Calculated properties

ZrSn2S3Se3 [P3m1] / HSE06+D3(BJ) / volume of the unit cell 206.6 Å³ / number of formula units Z 1 / volume per atom 22.95 Å³
In2SiS3 [P-1] / rVV10 / unit-cell volume (Z = 2) 314.2 Å³
Sr2ZrTiO6 [I4/m] / GGA-PBEsol / cell volume V (20 atoms) 254.6 Å³ / volume per atom 12.73 Å³
SnO2 [P6_222] / GGA-PBEsol / conventional cell volume (Z = 3) 203.5 Å³
BeCu2SiS4 [I-42m] / HSE / unit cell volume (Z = 2) 268.9 Å³
PbAl2HfO6 [R32] / MACE-MPA-0 (machine-learned potential) / unit cell volume (hexagonal axes) 326.0 Å³ / number of formula units Z 3
RbInSbH [R3m] / GGA-PBEsol / unit cell volume (hexagonal axes) 353.8 Å³ / number of atoms in the cell 12
Au3Al [R-3m] / HSE12s / cell volume V (hexagonal axes, Z = 3) 206.3 Å³ / volume per atom 17.19 Å³
LiMoP2O8 [P2_1/c] / CHGNet 0.3.0 (machine-learned potential) / unit cell volume 304.0 Å³ / number of formula units Z 2
Re2O7 [P212121] / BEEF-vdW / conventional cell volume (Z = 8) 1176 Å³
NbTaRuC [P-6m2] / r²SCAN / cell volume V (Z = 2) 110.2 Å³
Hf4ZrTiN6 [C2/m] / GGA-PBEsol / unit cell volume (Z = 2) 267.6 Å³
InSc4N5 [I4/m] / r²SCAN+D3(BJ)-ATM / conventional cell volume 230.9 Å³ / number of formula units Z 2 / volume per atom 11.54 Å³
D03 Mn3Ga / GGA-PBE (remark: not the ground state) / unit cell volume (16 atoms) 190.3 Å³
La2VO5 [I4/m] / PBE+U / unit cell volume (32 atoms) 479.0 Å³
NiGe [P2_13] / LDA / conventional cell volume 98.13 Å³ / number of formula units Z 4 / volume per atom 12.27 Å³
SrCaAg2O4 [P-1] / GGA-PBEsol / unit cell volume (8 atoms) 113.1 Å³ / volume per atom 14.14 Å³
PbO [I4/m] / r²SCAN+rVV10 / conventional cell volume (Z = 8) 358.9 Å³ / volume per atom 22.43 Å³
LiC5H3O4N2·H2O [P1] / HSE / unit-cell volume 193.7 Å³ / number of atoms in the cell 18
Al4NPSb2 [R3m] / GGA-PBEsol / conventional cell volume (hexagonal axes, Z = 3) 520.9 Å³
InGaAs2 [P3m1] / MACE-MPA-0 (machine-learned potential) / unit cell volume 214.7 Å³ / number of formula units Z 2
Ni2SeTe [P-3m1] / GGA-PBE / cell volume 135.9 Å³ / number of formula units Z 2 / volume per atom 16.99 Å³
B5Bi2As2Sb [R3m] / GGA-PBEsol / unit-cell volume (hexagonal axes) 510.5 Å³ / number of formula units Z 3
Fe2Ga2Ge [P-3m1] / r²SCAN+rVV10 (remark: not the ground state) / conventional cell volume (Z = 1) 73.15 Å³ / volume per atom 14.63 Å³
Ge2IrO6 [P-42_1m] / r²SCAN / volume of the unit cell 176.2 Å³ / number of formula units Z 2
CdZnSeTe [Pm] / GGA-PBE / cell volume 236.4 Å³ / number of formula units Z 2
KLaMn4P4 [P4/mmm] / r²SCAN / volume of the conventional unit cell (Z = 1) 200.3 Å³
rutile IrO2 / r²SCAN / volume of the unit cell (6 atoms) 63.66 Å³ / volume per atom 10.61 Å³
LaScO3 [R-3c] / LAK / volume of the unit cell (hexagonal axes, 30 atoms) 411.9 Å³
Ba2YF7 [C2/c] / r²SCAN0 / unit cell volume (Z = 4) 598.0 Å³
CoTe2 [Pa-3] / SevenNet-0 (machine-learned potential) / unit cell volume (Z = 4) 252.8 Å³
Ti2Al2C3 [C2/m] / r²SCAN / unit cell volume (Z = 2) 158.5 Å³ / volume per atom 11.32 Å³